Computed values

| formula | space group | method | volume of the conventional unit cell [Å³] | number of atoms in the cell |
|---|---|---|---|---|
| Pd2LuCa | Fm-3m, No. 225 | DFT-r2SCAN | 327.5 | 16 |